Simulation summary

monoclinic MgCo2Cl6 (space group No. 12)
functional: HSE06
calculated E_gap: 4.51 eV

monoclinic TlAgRe2O8 (space group No. 12)
functional: r2SCAN+rVV10
calculated Eg (direct): 3.02 eV
calculated band gap including spin-orbit coupling: 2.93 eV

Ac2CoRhO6 (space group P21/c)
functional: r2SCAN+U
dNN(Rh–O): 1.99 angstrom
dNN(Co–O): 2.06 angstrom
dNN(Ac–O): 2.54 angstrom

trigonal PoSe2 (space group No. 164), temperature: 300, bands: hse06, carriers: electrons, doping: 19
functional: phonons at Γ and the response to a field (r2SCAN+rVV10)
AMSET input static dielectric constant ε0: 74.9
effective polar phonon energy: 21 meV

orthorhombic Y5MgRh6 (space group No. 71)
functional: r²SCAN
worst-axis ρ0λ: 23.2 ×10⁻¹⁶ Ω m²

monoclinic VO2(IO3) (space group No. 7), scheme: MBD-FI, parts: layers
functional: HSE06+TS (on r2SCAN+D4's structures)
HSE06+TS exfoliation energy: 36.0 meV Å⁻²

HgTeO4 (space group C2/c)
functional: MPB, on r2SCAN with the gap of HSE06
lower wavelength bound of a waveguide's anomalous-dispersion regime: 719 nm

trigonal Cs3Cm(PO4)2 (space group No. 164)
functional: r²SCAN
energy above the convex hull: 0.0 meV atom⁻¹
cohesive energy: 5.24 eV atom⁻¹
theoretical density: 5.39 g/cm³
total moment μ_tot: 0.00 μB per formula unit
energy of formation including the spin-orbit interaction: -2.711 eV atom⁻¹

tetragonal FeON (space group No. 139)
functional: r²SCAN
formation energy: -0.83 eV atom⁻¹

tetragonal Li4UO5 (space group No. 87), U vacancy, in the growth that favours it most
functional: r2SCAN with HSE06 band edges
formation energy at the VBM for charge state +1: 4.96 eV
formation energy at the VBM for charge state 0: 6.53 eV
formation energy at the VBM for charge state -1: 8.42 eV
formation energy at the VBM for charge state -2: 10.83 eV
formation energy at the VBM for charge state -3: 13.51 eV

a-(Ta2O5)0.661(Bi2O3)0.125(TiO2)0.214
functional: r2SCAN with HSE06's shift
remark: a learned potential made the glass
calculated optical gap E_opt from Tauc extrapolation: 4.343 eV
n (λ = 633 nm): 2.172

Cs2UOI5 (space group I4mm)
functional: r2SCAN+U
2p orbital population per O atom (occupied states): 4.3
barycentre of the filled part of the O 2p band referenced to the valence band edge Ev: -3.16 eV
5p orbital population per I atom (occupied states): 5.4
barycentre of the filled part of the I 5p band referenced to the valence band edge Ev: -1.13 eV